Calculated properties

With r²SCAN+D3(BJ)-ATM, we obtain for a neutral titanium-on-indium antisite defect (TiIn) (site 1 of 2) in CaIn₂TiO₆ (calcium indium titanium oxide) (space group R3, rhombohedral) (40 atoms/cell) a net spin moment of the cell of 0.926 μB and a largest spin moment on one atom of 0.189 μB.